## Bi3SbO7 in P-1, triclinic, neutral O-site vacancy (V_O), O-rich
r2SCAN results
defect formation energy: 3.0 eV

## Bi4MgTe7 in P-3m1, trigonal, neutral Te-site vacancy (V_Te), Te-rich
r2SCAN+rVV10 results
defect formation energy: 1.8 eV

## Sr3BiS4 in I4/mmm, tetragonal, neutral interstitial H (H_i), 32-atom supercell, elemental reference states
r2SCAN+SOC results
remark: doubtful: it includes the strain energy of another functional's geometry
defect formation energy: 0.7 eV

## orthorhombic copper germanium selenide, neutral Cu-site vacancy (V_Cu), Cu-rich
r2SCAN results
defect formation energy: 0.3 eV

## NdMg2Pd9 in P4/mmm, tetragonal, neutral Mg-site vacancy (V_Mg), Mg-rich
r2SCAN results
defect formation energy: 3.1 eV

## Ag2SnSe3 in Fdd2, neutral Se vacancy (site 1 of 3), 24-atom cell, from the pure elements
r2SCAN results
defect formation energy: 1.7 eV

## Ga5AlAs2Sb4 in Pmm2, neutral As-on-Ga antisite (site 1 of 5), 24-atom cell, from the pure elements
r2SCAN results
defect formation energy: 1.8 eV

## Mo2SSeTe2 in Pm, monoclinic, neutral interstitial Cu (Cu_i), 36-atom supercell, elemental reference states
LDA results
remark: doubtful: it includes the strain energy of another functional's geometry
defect formation energy: 1.1 eV

## Ni3Zn4 in P63/m, hexagonal, neutral Ni-site vacancy (V_Ni), 28-atom simulation cell, Ni-rich chemical potentials
HSE06 results
remark: doubtful: it includes the strain energy of another functional's geometry
defect formation energy: 0.9 eV

## ordered Ta0.25Nb0.75Al3 in P2/m, monoclinic, neutral Nb on the Al site (Nb_Al) (site 6 of 6), 32-atom supercell, elemental reference states
PBEsol results
defect formation energy: 1.3 eV

## Ba3Si2B6O16 in P-1, neutral O vacancy, site 2i at 0.28 0.18 0.37, O-rich
r2SCAN results
defect formation energy: 6.0 eV

## Sc12GaAl3 in P4/mmm, neutral Sc interstitial, 32-atom cell, from the pure elements
HSE06 results
remark: doubtful: it includes the strain energy of another functional's geometry
defect formation energy: 3.6 eV

## PtSeTe in P-3m1, trigonal, neutral Pt-site vacancy (V_Pt) (next to 6 Te), 36-atom supercell, elemental reference states
LDA results
remark: doubtful: it includes the strain energy of another functional's geometry
defect formation energy: 2.1 eV

## TaMo3Ge7Si in Pm, neutral Mo-on-Ge antisite (next to 4 Ge, 3 Mo and 1 Ta), 24-atom cell, from the pure elements
PBEsol results
defect formation energy: 2.3 eV

## LiNdTi2O6 in Pmc21, neutral O vacancy, O-rich
r2SCAN results
defect formation energy: 6.0 eV

## LaScSn6 in P4/mmm, neutral Sc-on-Sn antisite (next to 4 Sc and 8 Sn), 32-atom cell, from the pure elements
HSE06 results
remark: doubtful: it includes the strain energy of another functional's geometry
defect formation energy: -1.5 eV